DFT results

Within PBEsol+D3(BJ), CSe2 (C2221) (remark: doubtful: it relaxed to a cell whose proportions differ from the given one's by over 8%) is found to have a unit cell volume (Z = 8) of 472.1 Å³ and a volume per atom of 19.67 Å³.
GeNa2S4Sr (R3c) was studied in r²SCAN+rVV10, where its unit-cell volume (hexagonal axes) equals 3300 Å³ and its number of formula units Z equals 18.
Within DFT-r2SCAN, Na2O9Os2 (R-3) is found to have a conventional cell volume (hexagonal axes) of 581.5 Å³ and a number of atoms in the cell of 39.
Cs3FeO3 (C2/m) was studied in r²SCAN+rVV10, where its unit cell volume equals 635.0 Å³ and its number of atoms in the cell equals 28.
AlRu3Sc2 (Cmmm) was studied in PET-MAD-S 1.6 (machine-learned potential), where its unit cell volume (Z = 2) equals 184.3 Å³.
Within DFT-r2SCAN, Sr3Sc4O9 (R3) is found to have a unit cell volume (hexagonal axes) of 657.6 Å³, a number of atoms in the cell of 48 and a volume per atom of 13.70 Å³.
half-Heusler MgNiSb (F-43m) was studied in DFT-r2SCAN, where its conventional cell volume (12 atoms) equals 219.6 Å³.
Within r²SCAN+rVV10, C28H24O4 (P-1) is found to have a unit cell volume (56 atoms) of 524.7 Å³.
LuBi17Sc6O36 (P1) was studied in r²SCANh, where its conventional cell volume equals 951.0 Å³, its number of formula units Z equals 1 and its volume per atom equals 15.85 Å³.
Within DFT-PBE, MoTi (Cmmm) is found to have a cell volume V (4 atoms) of 63.79 Å³.
Within DFT-r2SCAN, BiLaTe (P4/nmm) is found to have a unit cell volume of 198.3 Å³ and a number of formula units Z of 2.
Within SG4, FeHfMnNb (F-43m) is found to have a conventional cell volume of 229.6 Å³ and a number of formula units Z of 4.